DFT results

Calculations on C9H20Cl2N2O5Pt (space group P-1, #2) with DFT (r2SCAN) yield a r2SCAN-calculated gap in the absence of spin-orbit effects of 2.79 eV.
With DFT (r2SCAN), we obtain for C17H15N3S2 (space group P-1, #2) a r2SCAN-calculated gap in the absence of spin-orbit effects of 3.00 eV.
With DFT (r2SCAN), we obtain for TlAlSn2F8 (space group P-1, #2) a r2SCAN-calculated gap in the absence of spin-orbit effects of 3.57 eV.
Calculations on BaCa(OH)2Cl2 (space group P3m1, #156) with DFT (r2SCAN) yield a r2SCAN-calculated gap in the absence of spin-orbit effects of 5.52 eV.
Calculations on Na2Al2O(BO3)2 (space group Cc, #9) with DFT (r2SCAN) yield a r2SCAN-calculated gap in the absence of spin-orbit effects of 5.23 eV.
Calculations on La2Ti2O7 (space group Cmc21) with DFT (r2SCAN) yield a r2SCAN-calculated gap in the absence of spin-orbit effects of 3.30 eV. In the lab, La2Ti2O7 (monoclinic perovskite, P21) shows a band gap of 3.8 eV.
Calculations on Ca6As2PN (space group P21/c, #14) with DFT (r2SCAN) yield a r2SCAN-calculated gap in the absence of spin-orbit effects of 1.65 eV.
With DFT (r2SCAN), we obtain for C17H18N2O (space group P-1, #2) a r2SCAN-calculated gap in the absence of spin-orbit effects of 2.80 eV.
Calculations on HfF4 (space group P42/m) with DFT (r2SCAN) yield a r2SCAN-calculated gap in the absence of spin-orbit effects of 6.62 eV.
Calculations on C10H12N4OS (space group P-1, #2) with DFT (r2SCAN) yield a r2SCAN-calculated gap in the absence of spin-orbit effects of 3.55 eV.
Calculations on C27H34N6RuSi3 (space group R3, #146) with DFT (r2SCAN) yield a r2SCAN-calculated gap in the absence of spin-orbit effects of 2.82 eV.
With DFT (r2SCAN), we obtain for Cs3Rb2H5 (space group C2/m, #12) a r2SCAN-calculated gap in the absence of spin-orbit effects of 2.69 eV.